Crystal; Space group; Theory; Result
RhAuSb4; P21/c; DFT-r2SCAN; "average QTAIM atomic volume of Rh 19.6 Å3; average QTAIM atomic volume of Au 23.8 Å3; average QTAIM atomic volume of Sb 24.3 Å3"
Cu3AgZn2; C2/m; DFT-r2SCAN; "average QTAIM atomic volume of Cu 12.3 Å3; average QTAIM atomic volume of Ag 17.0 Å3; average QTAIM atomic volume of Zn 12.5 Å3"
CeMn2SnO6; R3; r2SCAN+U; "average QTAIM atomic volume of Ce 15.7 Å3; average QTAIM atomic volume of Mn 10.5 Å3; average QTAIM atomic volume of Sn 10.2 Å3; average QTAIM atomic volume of O 13.6 Å3"
AlGaIr2Mn2Ta2; P-4m2; DFT-r2SCAN; "average QTAIM atomic volume of Ta 12.6 Å3; average QTAIM atomic volume of Mn 12.7 Å3; average QTAIM atomic volume of Ir 22.4 Å3; average QTAIM atomic volume of Ga 11.7 Å3; average QTAIM atomic volume of Al 5.3 Å3"
Ir3Ti2Zr; P4/mmm; DFT-r2SCAN; "average QTAIM atomic volume of Zr 13.5 Å3; average QTAIM atomic volume of Ti 8.6 Å3; average QTAIM atomic volume of Ir 21.3 Å3"
K3PO4; Pnma; DFT-r2SCAN; "average QTAIM atomic volume of K 19.4 Å3; average QTAIM atomic volume of P 2.9 Å3; average QTAIM atomic volume of O 17.6 Å3"
CsCrV2O7; P2/c; r2SCAN+U; "average QTAIM atomic volume of Cs 31.6 Å3; average QTAIM atomic volume of Cr 7.7 Å3; average QTAIM atomic volume of V 6.6 Å3; average QTAIM atomic volume of O 13.4 Å3"
Li6AtBr5; C2/m; DFT-r2SCAN; "average QTAIM atomic volume of Li 4.0 Å3; average QTAIM atomic volume of At 48.8 Å3; average QTAIM atomic volume of Br 38.9 Å3"
FeBiSbO6; P-3; r2SCAN+U; "average QTAIM atomic volume of Bi 15.6 Å3; average QTAIM atomic volume of Fe 7.5 Å3; average QTAIM atomic volume of Sb 9.0 Å3; average QTAIM atomic volume of O 13.4 Å3"
AgO2F2; C2/m; r2SCAN+rVV10; "average QTAIM atomic volume of Ag 15.7 Å3; average QTAIM atomic volume of O 14.7 Å3; average QTAIM atomic volume of F 14.0 Å3"
Sr2Ni3CuGe2; P3m1; DFT-r2SCAN; "average QTAIM atomic volume of Sr 20.4 Å3; average QTAIM atomic volume of Ni 17.2 Å3; average QTAIM atomic volume of Cu 17.3 Å3; average QTAIM atomic volume of Ge 22.4 Å3"
PaY3Cs4S8; R-3m; r2SCAN+rVV10; "average QTAIM atomic volume of Cs 35.0 Å3; average QTAIM atomic volume of Y 14.9 Å3; average QTAIM atomic volume of Pa 21.0 Å3; average QTAIM atomic volume of S 31.7 Å3"